According to SevenNet-0 (machine-learned potential), an Al dopant on a Zn site in BaPtZn in P6_3/mmc (1 in 12) has a substitution energy E_sub of -0.5 eV.